{"formula": "hexagonal YH3O3", "xc": "SevenNet-l3i5+D3(BJ) (machine-learned potential)", "conventional cell volume (Z = 2) [Å³]": 121.0, "volume per atom [Å³]": 8.644}
{"formula": "Ba2F2ClBr", "sg": "P4mm, No. 99", "xc": "PBEsol", "volume of the unit cell [Å³]": 142.6, "number of atoms in the cell": 6}
{"formula": "Ga5Ge2Bi", "sg": "P21/c, No. 14", "xc": "r2SCAN", "unit cell volume [Å³]": 1516, "number of atoms in the cell": 64, "volume per atom [Å³]": 23.68}
{"formula": "HfAu2", "sg": "I4/mmm, No. 139", "xc": "r2SCAN+rVV10", "unit-cell volume [Å³]": 108.6, "number of atoms in the cell": 6}
{"formula": "Be4Zn6SeS3Te6", "sg": "Pm, No. 6", "xc": "PBE", "cell volume [Å³]": 468.9, "number of atoms in the cell": 20}
{"formula": "Ca2ZrSnO6", "sg": "I4/m, No. 87", "xc": "PBE", "conventional cell volume [Å³]": 264.1, "number of formula units Z": 2}
{"formula": "RuPt3", "sg": "Pm-3m, No. 221", "xc": "r2SCAN", "cell volume V (Z = 1) [Å³]": 60.20}
{"formula": "ZrTe4", "sg": "P4/mcc, No. 124", "xc": "BEEF-vdW", "cell volume [Å³]": 328.3, "number of atoms in the cell": 10, "volume per atom [Å³]": 32.83}